Computed values

r²SCAN+U predicts that CoMnO2 (R-3m, #166) has a volume of the conventional unit cell (hexagonal axes, 12 atoms) of 123.5 Å³ and a volume per atom of 10.29 Å³. r²SCAN+D3(BJ)-ATM gives SrVP2O8 (C2/m, #12) a volume of the conventional unit cell of 300.2 Å³, a number of atoms in the cell of 24 and a volume per atom of 12.51 Å³. r²SCAN+rVV10 predicts that AgCdBeAlS4 (Pc, #7) has a volume of the conventional unit cell of 319.0 Å³ and a number of formula units Z of 2. PET-OMat-S (machine-learned potential) gives ordered Zr0.5Ti0.5Si (Pmn21, #31) a volume of the conventional unit cell of 131.0 Å³ and a number of atoms in the cell of 8.